Computed values

1. SnTiZr, film with its surfaces parallel to the (001) planes, ~8 Å thick, indexed on the ordered crystal's axes: HSE12 (remark: doubtful: this k-mesh is coarse for a metal) work function 3.22 eV
2. Sr2RhO4 (I4/mmm), (101) surface, ending in half a plane of O over Sr: r²SCAN work function 3.37 eV
3. Al5Zn3 (P4/mmm), (001)-oriented surface, outermost layer half a layer of Zn, subsurface Zn and Al: r²SCAN work function 3.99 eV
4. L12 Ni3Pt (Pm-3m), (110) surface, ending in half a plane of Ni over NiPt: r²SCAN work function 4.58 eV